Calculated properties

| Crystal | Symmetry | Method | Cell volume [Å³] | Number of formula units Z |
|---|---|---|---|---|
| Mg5SrP4 | P-3m1, #164 | DFT (LDA) | 203.3 | 1 |